Computed values

NaGa2I3 (I4/mmm) | r2SCAN+rVV10 | hull distance 96 meV/atom | cohesive energy 2.59 eV per atom | volumetric mass density 4.43 g/cm3 | spin-orbit-corrected formation energy per atom -0.653 eV per atom
Mn3Fe2V(PO4)6 (P1) | r2SCAN+U | hull distance 68 meV/atom | volumetric mass density 3.47 g/cm3
Li2CeBr6 (P-31c) | r2SCAN+rVV10 | hull distance 0.0 meV/atom | cohesive energy 3.58 eV per atom | volumetric mass density 4.14 g/cm3
WO3 (R-3c) | DFT (r2SCAN) | hull distance 40 meV/atom | cohesive energy 6.40 eV per atom | volumetric mass density 7.37 g/cm3 | spin-orbit-corrected formation energy per atom -2.258 eV per atom [observed: WO3 (P21/c): cohesive energy 2439.8 kJ/mol (enthalpy of atomisation at 298.15 K), density 7.16 g/cm³ (crystalline, approximate); WO3 (monoclinic, P21/c): formation enthalpy -842.7 kJ/mol (298 K)]
Tl2Ag2TiSe4 (C222) | r2SCAN+rVV10 | hull distance 0.0 meV/atom | cohesive energy 3.62 eV per atom | volumetric mass density 6.78 g/cm3 | spin-orbit-corrected formation energy per atom -0.613 eV per atom
KSiF5 (Imm2) | DFT (r2SCAN) | hull distance 35 meV/atom | cohesive energy 4.79 eV per atom | volumetric mass density 2.30 g/cm3
KTl2BiBr6 (R3) | r2SCAN+rVV10 | hull distance 53 meV/atom | cohesive energy 2.79 eV per atom | volumetric mass density 5.08 g/cm3 | spin-orbit-corrected formation energy per atom -1.013 eV per atom
Tl2NiF4 (I4/mmm) | r2SCAN+U | hull distance 0.0 meV/atom | volumetric mass density 7.83 g/cm3 | spin-orbit-corrected formation energy per atom -2.052 eV per atom
C10H18CuN2O8 (P21/c) | r2SCAN+rVV10 | hull distance 211 meV/atom | cohesive energy 4.48 eV per atom | volumetric mass density 1.74 g/cm3
Rb4P2S6 (P21/c) | r2SCAN+rVV10 | hull distance 0.0 meV/atom | cohesive energy 3.53 eV per atom | volumetric mass density 2.78 g/cm3
C7H4EuO5P (Pna21) | r2SCAN+rVV10 | hull distance 197 meV/atom | cohesive energy 5.67 eV per atom | volumetric mass density 2.92 g/cm3
C14H16O2Pd (C2221) | r2SCAN+rVV10 | hull distance 212 meV/atom | cohesive energy 4.81 eV per atom | volumetric mass density 1.88 g/cm3
ordered La2In0.5Al0.5 (C2/m) | DFT (r2SCAN) | hull distance 42 meV/atom | cohesive energy 3.99 eV per atom | volumetric mass density 6.20 g/cm3
ordered Hg0.5Zn0.5CrO4 (P-3m1) | DFT (r2SCAN) | hull distance 50 meV/atom | cohesive energy 4.14 eV per atom | volumetric mass density 5.07 g/cm3 | spin-orbit-corrected formation energy per atom -1.495 eV per atom
ilmenite-type CdGeO3 | DFT (r2SCAN) | hull distance 12 meV/atom | cohesive energy 4.33 eV per atom | volumetric mass density 6.83 g/cm3 [observed: CdGeO3 (diopside type, C2/c): density 5.7 g/cm³ (direct density measurement)]
Cs2Al2Si3S10 (Fdd2) | r2SCAN+rVV10 | hull distance 18 meV/atom | cohesive energy 4.36 eV per atom | volumetric mass density 2.66 g/cm3
Ag6SbAsS6 (R3) | DFT (r2SCAN) | hull distance 7 meV/atom | cohesive energy 3.07 eV per atom | volumetric mass density 5.51 g/cm3 | spin-orbit-corrected formation energy per atom -0.184 eV per atom
In2ZrCl5F (I4mm) | r2SCAN+rVV10 | hull distance 52 meV/atom | cohesive energy 3.98 eV per atom | volumetric mass density 3.65 g/cm3
CaRh3O6 (P21/m) | DFT (r2SCAN) | hull distance 84 meV/atom | cohesive energy 4.92 eV per atom | volumetric mass density 6.67 g/cm3
Rb3AsCl6 (P21/c) | r2SCAN+rVV10 | hull distance 40 meV/atom | cohesive energy 3.08 eV per atom | volumetric mass density 2.88 g/cm3
ZnSe (R3m) | DFT (r2SCAN) | hull distance 0.0 meV/atom | cohesive energy 2.85 eV per atom | volumetric mass density 5.27 g/cm3 [observed: ZnSe (F-43m): cohesive energy 2.58 eV per atom (heats of formation), density 5.27 g/cm³ (Irtran 4)]
Pb2Zn3(PO4)2(TeO3)2 (P21/c) | DFT (r2SCAN) | hull distance 0.0 meV/atom | cohesive energy 4.43 eV per atom | volumetric mass density 6.03 g/cm3 | spin-orbit-corrected formation energy per atom -1.737 eV per atom [observed: Pb2Zn3(PO4)2(TeO3)2 (monoclinic): density 6.003 g/cm³ (calculated from X-ray cell)]
Sr6PaO8 (Fm-3m) | DFT (r2SCAN) | hull distance 30 meV/atom | cohesive energy 5.80 eV per atom | volumetric mass density 5.38 g/cm3 | spin-orbit-corrected formation energy per atom -3.140 eV per atom
TlCaCdBr5 (C2/c) | r2SCAN+rVV10 | hull distance 64 meV/atom | cohesive energy 3.11 eV per atom | volumetric mass density 4.58 g/cm3 | spin-orbit-corrected formation energy per atom -1.419 eV per atom
NH4CdCl3 (Pnma) | r2SCAN+rVV10 | hull distance 0.0 meV/atom | cohesive energy 3.11 eV per atom | volumetric mass density 3.01 g/cm3 [observed: density 2.93 g/cm³ (orthorhombic, 298 K)]
C42H18F8O4 (P-1) | r2SCAN+rVV10 | hull distance 314 meV/atom | cohesive energy 5.60 eV per atom | volumetric mass density 1.71 g/cm3
Sc4Hf3O12 (P1) | DFT (r2SCAN) | hull distance 15 meV/atom | cohesive energy 7.46 eV per atom | volumetric mass density 6.85 g/cm3 | spin-orbit-corrected formation energy per atom -3.814 eV per atom
Ba10Bi7Sb3O30 (P-1) | DFT (r2SCAN) | hull distance 2 meV/atom | cohesive energy 4.72 eV per atom | volumetric mass density 7.61 g/cm3 | spin-orbit-corrected formation energy per atom -2.065 eV per atom
Na2AgNpO6 (C2/m) | DFT (r2SCAN) | hull distance 65 meV/atom | cohesive energy 4.49 eV per atom | volumetric mass density 5.80 g/cm3 | spin-orbit-corrected formation energy per atom -1.885 eV per atom
Rb2ZrCl2F4 (C2/m) | DFT (r2SCAN) | hull distance 40 meV/atom | cohesive energy 4.68 eV per atom | volumetric mass density 3.35 g/cm3
Ba2MnZrS5 (Cmc21) | r2SCAN+rVV10 | hull distance 30 meV/atom | cohesive energy 5.24 eV per atom | volumetric mass density 4.29 g/cm3
ZnBr2·2H2O (Immm) | r2SCAN+rVV10 | hull distance 1 meV/atom | cohesive energy 3.24 eV per atom | volumetric mass density 3.20 g/cm3